Computed values

Compound & Space group & System & Theory & Remark & Result \\
\hline
C₆H₅BrN₂O₂ & Pna2₁, No. 33 & - & r2SCAN+rVV10 & - & mean Bader basin volume V_Bader of C 9.7 Å^3; mean Bader basin volume V_Bader of H 4.7 Å^3; mean Bader basin volume V_Bader of O 17.0 Å^3; mean Bader basin volume V_Bader of N 11.4 Å^3; mean Bader basin volume V_Bader of Br 33.8 Å^3 \\
Fe2 Ni2 W1 & C2/m, No. 12 & - & r²SCAN & - & magnitude of the W spin magnetic moment with spin-orbit coupling 0.48 μB; magnitude of the Fe spin magnetic moment with spin-orbit coupling 2.66 μB; magnitude of the Ni spin magnetic moment with spin-orbit coupling 0.37 μB; total spin mag. moment incl. SO coupling 5.23 μB per formula unit \\
Ca3GaSn12 & P4/mmm & - & r²SCAN & - & electric field gradient Vzz at Ga 0.84 ×10²¹ V/m²; ηQ(Ga) 0.00; abs(CQ) for Ga 3.46 MHz; highest nuclear quadrupole resonance frequency of gallium 1.73 MHz \\
Ac1 Fr1 Se2 & R-3m, No. 166 & - & r2SCAN+rVV10 & - & hull distance 0.0 meV atom⁻¹; theoretical density 6.45 g cm⁻³; formation energy E_f calculated with spin–orbit coupling (SOC) -2.062 eV/atom \\
O4 Pd1 Se1 & C2/c, No. 15 & - & r2SCAN with HSE06 band edges & - & p-type limit of EF − EV -0.38 eV; n-type doping limit (E_CBM − EF) 0.85 eV \\
Cd2 Hg2 S2 Se3 Zn1 & Cm, No. 8 & +1% biaxial strain in the (100) plane & Stillinger-Weber (force field) & - & E_strain 1.712 meV atom⁻¹; average in-plane stress (tensile positive) 1.066 GPa \\
Cu2 Pd3 Sr1 & P6/mmm, No. 191 & - & r²SCAN & - & modulus of rigidity (G) 50.2 GPa; Young's modulus (Y) 131 GPa; lateral contraction ratio ν 0.31; theoretical density 8.48 g cm⁻³; modulus of hydrostatic compression 113 GPa; AU 0.05 \\
antimony replacing germanium or silicon at the interface of PtSi(110) on Si₀.₅Ge₀.₅(111) & - & 1.25×10¹⁴ per cm² & HSE & a lone dopant may differ; an idealized interface; the same calculation in r2SCAN failed its lab check & site energy when replacing germanium in the interior of Si₀.₅Ge₀.₅, with the main interface site taken as zero 1.14 eV; relative energy (substituting for Si in atomic layer 3 of Si₀.₅Ge₀.₅, vs. main interface site) 0.39 eV; energy difference ΔE for Ge-site substitution in the first Si₀.₅Ge₀.₅ atomic layer, measured from the main interface site 0.00 eV; energy difference ΔE for Si-site substitution in the first Si₀.₅Ge₀.₅ atomic layer, measured from the main interface site 0.07 eV; site energy when replacing silicon in the interior of PtSi, with the main interface site taken as zero 1.83 eV \\
Ga2 O7 Si1 Sr2 & P2₁, No. 4 & at 300 K & r²SCAN & - & median mean free path of heat carriers 45 nm; median group speed of heat-conducting phonon modes 3.0 km/s; median τph (heat carriers) 15 ps \\
Cd1 Eu2 Zn1 & P4/mmm, No. 123 & - & r²SCAN & - & (ρλ)_max (worst transport axis) 22.5 ×10⁻¹⁶ Ω m² \\
4H-SiC & P63mc & Cl on C's site next to N on C's site & HSE & Cl_C–N_C(+4) may not be converged & binding energy of the complex for p-type limit, EF = Ev (positive if bound) -1.25 eV \\
Ca2 Ir4 Si3 Zn1 & P-4m2, No. 115 & - & r²SCAN & - & electric field gradient Vzz at Ca 1.13 ×10²¹ V/m²; ηQ(Ca) 0.35; abs(CQ) for Ca 1.12 MHz; highest nuclear quadrupole resonance frequency of calcium 0.236 MHz; electric field gradient Vzz at Zn 0.64 ×10²¹ V/m²; ηQ(Zn) 0.00 \\
Fe4 Hf1 Ta1 & F-43m, No. 216 & (111) face, top layer 3 Fe, then Ta and, on the other side, top layer Hf, then Fe & r²SCAN & - & mean specific surface energy 2.72 J m⁻²; half the trace of the mean surface stress tensor (tensile positive) 1.9 N/m \\
Ba₂CmO₄ & Pbam, No. 55 & - & r²SCAN & - & CBM effective mass 3.50 mₑ \\
Mg1 Na1 O2 Rb1 & C2/c, No. 15 & - & evGW0@r2SCAN & - & calculated energy gap 5.4 eV \\
black orthorhombic CsPbI₃ & - & +1% biaxial strain in the (001) plane & r²SCAN & - & lowest q = 0 optical phonon frequency ν_opt (minus sign if imaginary) 16.47 cm^-1 \\
Hf2PtCu & P21/m & - & r²SCAN & - & average Bader charge of Hf 1.67 e; average Bader charge of Pt -2.28 e; average Bader charge of Cu -1.05 e \\
Ti2W2C3 & C2/m & - & r²SCAN & - & average volume per atom 11 A^3/atom \\
H2 La1 Np1 O6 & P-1, No. 2 & - & r²SCAN & - & E_CB2 − E_CB1 0.63 eV; effective mass of a hole (m*h) 3.0 mₑ; hole DOS mass mdh 4.8 mₑ; valence-band effective DOS at 300 K 2.6e+20 per cm³; energy spacing of the two uppermost valence bands 0.26 eV \\
As1 I1 Sr1 Yb1 & R3m, No. 160 & - & HSE & - & calculated energy gap 1.4 eV \\
Ge1 Mg1 O6 Te1 & P4₂nm, No. 102 & - & HSEsol & - & net magnetic moment μ 0.0 μ_B/atom \\
Ge3 Sn2 & C2/m, No. 12 & - & PET-OMAD-S (machine-learned potential) & - & average volume per atom 27 A^3/atom \\
F6 K2 Ti1 & P6₃mc, No. 186 & - & HSE & - & calculated energy gap 7.2 eV \\
Ca2MnTaO6 & P21/m & (010) surface, ending in 2 O over MnTa, from the bulk band edges & HSE & - & CBM depth below vacuum 3.7 eV \\